{"formula": "Ca2ZnP2", "sg": "Cmc21", "case": "at 300 K", "xc": "DFT (r2SCAN)", "median group velocity of heat-carrying phonons along the direction of lowest thermal conductivity [km/s]": 2.5, "median relaxation time τ of the heat carriers in the most thermally resistive direction [ps]": 12}
{"formula": "Sr3IO7", "sg": "Cm, no. 8", "xc": "DFT (r2SCAN)", "formation energy [eV per atom]": -1.92}
{"formula": "ZrTiSbAs", "sg": "P63mc", "xc": "DFT (r2SCAN)", "D(EF) with spin-orbit interaction [per eV per atom]": 0.33}
{"formula": "CaYGa2", "sg": "Amm2, no. 38", "xc": "DFT (r2SCAN)", "shortest Ga–Ga distance [angstrom]": 2.60, "shortest Y–Ga distance [angstrom]": 3.09, "shortest Ca–Ga distance [angstrom]": 3.11}
{"formula": "In3GaAl2N6", "sg": "P1", "xc": "PET-MAD-S 1.6 (machine-learned potential)", "longitudinal sound speed in the polycrystalline material [km/s]": 6.870, "polycrystalline shear wave velocity [km/s]": 3.773, "θD^el [K]": 533.3}
{"formula": "Sr2HgGe", "sg": "Fm-3m, no. 225", "case": "(110) facet, slab thickness = 10.9 Å", "xc": "DFT-PBEsol", "vacuum work function [eV]": 2.85}
{"formula": "monoclinic LiBO2", "xc": "DFT (r2SCAN)", "∂Eg/∂p [meV/GPa]": 246, "calculated V(dE_g/dV) [eV]": -8.55, "calculated logarithmic volume derivative of the minimum direct bandgap [eV]": -8.55, "bulk modulus −V(∂P/∂V) [GPa]": 34.7}
{"formula": "Ti2MnCu", "sg": "P4/mmm, no. 123", "xc": "DFT (r2SCAN)", "unscreened free-carrier plasma energy ħω_p [eV]": 5.27, "smallest principal value of unscreened ħω_p [eV]": 5.07, "lowest plasmon energy ħω_pl [eV]": 14.93, "quasi-static Q_LSPR (−ε1/ε2) at 633 nm": 0.25, "solar absorptance of an opaque sample [%]": 41, "light transmittance τv of a 10 nm layer [%]": 32}